Calculated properties

Na2ScSbTe4 (P2/m)
functional: PET-OMat-S (machine-learned potential)
unit cell volume: 248.2 Å³
number of atoms in the cell: 8

Ti2SnO5 (C2/c)
functional: r2SCAN+rVV10
unit cell volume (Z = 8): 809.0 Å³

Cu2Nb7TcO20F (Cm)
functional: r2SCANh
unit cell volume (62 atoms): 678.3 Å³
volume per atom: 10.94 Å³

HfRh2Cd (Fm-3m)
functional: DFT-PBEsol
unit cell volume (16 atoms): 257.8 Å³
volume per atom: 16.11 Å³

ordered Zr0.5Ti0.5O2 (P-4m2)
functional: DFT-PBEsol
unit cell volume (6 atoms): 62.39 Å³

BaMg2Au2 (I4/mmm)
functional: PET-OMat-S (machine-learned potential)
unit cell volume (Z = 2): 259.1 Å³
volume per atom: 25.91 Å³

LiPd2Be15 (P3m1)
functional: DFT-r2SCAN
unit cell volume: 160.9 Å³
number of atoms in the cell: 18
volume per atom: 8.940 Å³

CaC2-III (C2/m)
functional: DFT-r2SCAN
unit cell volume (Z = 4): 193.8 Å³

Sr2Pt4AgSb3 (P-4m2)
functional: DFT-PBEsol
unit cell volume: 222.6 Å³
number of formula units Z: 1

Pb3SnHgTe5 (R3m)
functional: DFT-HSE06
unit cell volume (hexagonal axes, 30 atoms): 985.1 Å³

Cs2Nb2I3Br3 (Amm2)
functional: SevenNet-l3i5 (machine-learned potential)
unit cell volume: 808.9 Å³
number of atoms in the cell: 20
volume per atom: 40.45 Å³

Ba2LaRh4Sb3 (P-4m2)
functional: DFT-r2SCAN
unit cell volume (10 atoms): 241.4 Å³

GeO2 (Ibam)
functional: rigid-ion Morse (force field)
unit cell volume (36 atoms): 535.4 Å³

Hf3WPd4Si4 (Pm)
functional: HSE12
unit cell volume (Z = 1): 185.6 Å³

NbFeSb (F-43m)
functional: AM05
unit cell volume: 203.3 Å³
number of formula units Z: 4

La2Au3Ga (Pmm2)
functional: DFT-r2SCAN
unit cell volume (6 atoms): 143.9 Å³
volume per atom: 23.98 Å³

Tl2AgBrCl2 (Pnma)
functional: DFT-r2SCAN
unit cell volume: 727.2 Å³
number of formula units Z: 4

β-BiI (C2/m)
functional: PET-MAD-S 1.6+D3(BJ) (machine-learned potential)
unit cell volume (16 atoms): 650.7 Å³

AgYSe2 (P3m1)
functional: DFT-PBE
unit cell volume: 113.2 Å³
number of atoms in the cell: 4

BiZn2VO6 (P-1)
functional: r2SCAN+rVV10
unit cell volume (20 atoms): 255.2 Å³

CdO (Fm-3m)
functional: rev-vdW-DF2
unit cell volume: 106.7 Å³
number of atoms in the cell: 8

Ag3LiS2 (R-3m)
functional: DFT-PBEsol
unit cell volume (hexagonal axes): 414.7 Å³
number of formula units Z: 3

Ge3SSeTe (Cm)
functional: PET-MAD-S 1.6 (machine-learned potential)
unit cell volume (12 atoms): 294.7 Å³

Hf2TiTe3H6 (Cm)
functional: DFT-r2SCAN
unit cell volume (Z = 2): 320.7 Å³
volume per atom: 13.36 Å³